Simulation summary

r2SCAN gives tetragonal FeIr4 intermetallic in #87 a net magnetic moment of 0.00 μB per atom.